Computed values

Compound, Symmetry, Case, Method, Remark, Result
ordered Sn₀.₇₅Ge₀.₂₅O₂, #15, (221̄)-oriented surface, DFT-r2SCAN, -, E_surf 1.47 J/m^2
CaBi₂F₈, #139, -, DFT-HSE06, -, E_f -2.84 eV/atom
LiAgS, Fddd, -, DFT-r2SCAN, -, E_f -0.82 eV/atom
AlYCu₂, #225, lattice parameters set to AlYAg₂ values, DFT-PBEsol, -, average nearest-neighbour interatomic distance 2.917 Å; ⟨d⟩ from the Cu site to its 8 NNs 2.917 Å
half-Heusler TaCoSn, -, -, DFT-r2SCAN, -, mean on-site interatomic force constant (IFC) for Ta 230 N/m; mean on-site interatomic force constant (IFC) for Co 222 N/m; mean on-site interatomic force constant (IFC) for Sn 219 N/m
Nb3CuAu2Zn6, Cmmm, -, DFT-PBEsol, -, atomic volume 15.0 Å³/atom
orthorhombic LaYO₃ (100)/tetragonal AlInAs₂ (112) [zincblende (110)] heterointerface, -, -, r2SCAN+rVV10 with HSE06 band edges, -, valence band offset Ev(film) − Ev(substrate) -2.50 eV; conduction band offset Ec(film) − Ec(substrate) 2.46 eV
Rb₂PbInCl₅, #36, -, r2SCAN+rVV10, -, per-atom electron population of the occupied Rb(4p) states 6.0; normalized first moment of the occupied Rb 4p projected density of states about the VBM -10.83 eV; per-atom electron population of the occupied Pb(6s) states 2.0; normalized first moment of the occupied Pb 6s projected density of states about the VBM -7.27 eV; per-atom electron population of the occupied Pb(6p) states 1.3; per-atom electron population of the occupied In(5s) states 1.8
BaCa₂As₂, #164, -, r2SCAN+rVV10, without LO-TO splitting, top zone-centre optical mode 211 1/cm
Rb₄Dy₃NpS₈, #166, -, r2SCAN+rVV10, 4f levels left out, distance to the convex hull 2 meV/atom; volumetric mass density 5.03 g/cc; total magnetic moment without the 4f contribution 4 μB per formula unit; formation energy with SOC -2.093 eV/atom
Ca₃LaAl₈, #156, -, DFT-r2SCAN, -, reflectivity (450 nm) 61 %; reflectivity (550 nm) 61 %; reflectivity (633 nm) 61 %; reflectivity (650 nm) 61 %
ordered InAs₀.₅Sb₀.₅, #122, "(110)-oriented surface, thickness t = 13.4 Å", DFT (LDA), -, E_vac − E_CBM 4.47 eV